Calculated properties

trigonal zirconium hydride Zr16H (space group P3m1), non-spin-polarized
functional: r2SCAN meta-GGA
volume: 22.4 A^3/atom

WOF3 (space group P212121)
functional: r2SCAN+U
convex hull distance ΔE_hull: 0.0 meV atom⁻¹
mass per unit volume: 6.52 g/cm3